* Cu₄InGa₃O₈ (No. 164): GGA-PBEsol cell volume V 184.9 Å³, number of formula units Z 1
* Pt5PdCo2Ni4 (Imm2): PET-OMat-S (machine-learned potential) conventional cell volume (Z = 2) 319.9 Å³, volume per atom 13.33 Å³